First-principles data

Mo6AgC (Amm2)
functional: DFT-r2SCAN
total magnetic moment: 0.00 μB/formula unit

KFeMo2O8 (C2/c)
functional: r2SCAN+U
total magnetic moment: 0.00 μB/formula unit

CoRu2Cu (P4/mmm)
functional: optB86b-vdW
remark: another spin order may be lower
total magnetic moment: 0.65 μB/formula unit

Eu8In3 (P-1)
functional: DFT-r2SCAN
total magnetic moment: 57.03 μB/formula unit

ZrCrP (Pnma)
functional: DFT-r2SCAN
total magnetic moment: 0.00 μB/formula unit

Ti6CrSn2 (P-62m)
functional: DFT-r2SCAN
total magnetic moment: 0.00 μB/formula unit

Mn4GeSe8 (F-43m)
functional: DFT-r2SCAN
total magnetic moment: 15.06 μB/formula unit

NaAgMoCl6 (P-31c)
functional: r2SCAN+U
total magnetic moment: 2.00 μB/formula unit

InMnF4 (P-43m)
functional: DFT (LDA)
remark: not the ground state
total magnetic moment: 4.28 μB/formula unit

Ba39TcBi16O16 (I4/mmm)
functional: r2SCANh
remark: the magnetic order is undecided
total magnetic moment: 5.00 μB/formula unit

Ba6Mg2MnZrMo2O18 (I4/mmm)
functional: r2SCAN+U
total magnetic moment: 0.00 μB/formula unit

K2Mn(SO4)2·2H2O (P-1)
functional: vdW-DF2
remark: in its own antiferromagnetic order
total magnetic moment: 0.00 μB/formula unit

Co6Pd (R-3m)
functional: DFT-r2SCAN
remark: another spin order may be lower
total magnetic moment: 11.52 μB/formula unit

FePtAl2 (P4/mmm)
functional: DFT-r2SCAN
total magnetic moment: 2.03 μB/formula unit

Zn2ScNbN4 (Pm)
functional: DFT-r2SCAN
total magnetic moment: 0.00 μB/formula unit

Ti3Mo (Fm-3m)
functional: DFT-r2SCAN
remark: doubtful
total magnetic moment: 2.60 μB/formula unit

AgPtO3 (Cmmm)
functional: DFT-r2SCAN
total magnetic moment: 0.00 μB/formula unit

BaYO(BO3) (P-6m2)
functional: DFT-r2SCAN
total magnetic moment: 0.00 μB/formula unit

stannous chloride (Amm2)
functional: r2SCAN+rVV10
total magnetic moment: 0.00 μB/formula unit

Rb7CrP4 (Pmn21)
functional: DFT-PBE
remark: another spin order may be lower
total magnetic moment: 1.00 μB/formula unit

CoPt4 (I4/m)
functional: DFT-r2SCAN
total magnetic moment: 3.67 μB/formula unit

Hf2TiO6 (P21/c)
functional: r2SCAN0
total magnetic moment: 0.00 μB/formula unit

chromium arsenide (P63/mmc)
functional: r2SCAN+rVV10
total magnetic moment: 0.00 μB/formula unit

CsMnAu4Zn3 (Cm)
functional: DFT-r2SCAN
total magnetic moment: 4.26 μB/formula unit

Ba2Ag2US5 (C2/m)
functional: r2SCAN+rVV10
total magnetic moment: 2.0 μB/formula unit

W4ReB2P (I4/mcm)
functional: DFT-r2SCAN
total magnetic moment: 0.00 μB/formula unit

HoPdSb (P63mc)
functional: DFT-PBE
remark: 4f moments left out
total magnetic moment: 0.00 μB/formula unit

RuC3O4Br2 (Cm)
functional: r2SCAN+rVV10
total magnetic moment: 0.00 μB/formula unit

Li3CoO4 (Cmmm)
functional: DFT-PBEsol
remark: not the ground state
total magnetic moment: 2.00 μB/formula unit

Ga2AlO4 (C2/m)
functional: DFT-r2SCAN
total magnetic moment: 0.00 μB/formula unit

Ti2Fe3Al (P63/mmc)
functional: DFT-r2SCAN
total magnetic moment: 3.53 μB/formula unit

HB3O5 (P21)
functional: DFT-r2SCAN
total magnetic moment: 0.00 μB/formula unit